rev-vdW-DF2 gives Bi5SbTe2S7 (Cm, #8) a volume of the unit cell of 834.7 Å³ and a number of atoms in the cell of 30.
DFT-r2SCAN gives Y8RuIrSe6 (Immm, #71) a volume of the unit cell of 783.2 Å³ and a number of formula units Z of 2.
DFT-r2SCAN predicts that Pr4Sc3Rh5O18 (P21, #4) has a cell volume (60 atoms) of 711.0 Å³ and a volume per atom of 11.85 Å³.
DFT-r2SCAN predicts that Zr2ZnAl3 (R-3m, #166) has a unit cell volume (hexagonal axes, Z = 3) of 310.8 Å³.
DFT-HSE06 predicts that NbIrCo2 (P4/mmm, #123) has a unit cell volume (4 atoms) of 50.68 Å³ and a volume per atom of 12.67 Å³.
PET-MAD-S 1.6 (machine-learned potential) gives BeCd2S2Se (Imm2) a cell volume (12 atoms) of 266.9 Å³.
DFT-r2SCAN gives Ca5As5P3 (Cm) a unit cell volume of 628.9 Å³, a number of formula units Z of 2 and a volume per atom of 24.19 Å³.
DFT-HSE06 predicts that PdCu6Al7 (P2/m, #10) has a unit cell volume (14 atoms) of 187.1 Å³.
DFT-r2SCAN predicts that LiMnC2O6 (R-3) has a conventional cell volume (hexagonal axes) of 275.8 Å³ and a number of atoms in the cell of 30.
DFT-PBEsol predicts that PbI2 (Pnma) has a cell volume V (Z = 4) of 445.2 Å³.
r2SCAN+U+rVV10 predicts that CeCoCl6 (P-1, #2) has a conventional cell volume (Z = 1) of 204.9 Å³.
rVV10 predicts that BiSb3Te4S2 (Pm, #6) has a conventional cell volume (10 atoms) of 315.0 Å³ and a volume per atom of 31.50 Å³.
DFT-r2SCAN predicts that Mo7Rh6 (R-3m) has a unit cell volume (hexagonal axes, Z = 3) of 586.6 Å³.
DFT-r2SCAN predicts that hexagonal close-packed tin has a volume of the conventional unit cell (2 atoms) of 54.02 Å³.
WC gives Pb3NBi (Pm-3m, #221) a unit cell volume (5 atoms) of 127.4 Å³.
SevenNet-0+D3(BJ) (machine-learned potential) predicts that C26H12F2N2O4 (P21/c, #14) (remark: doubtful: it relaxed to a cell whose proportions differ from the given one's by over 8%) has a conventional cell volume (92 atoms) of 934.4 Å³.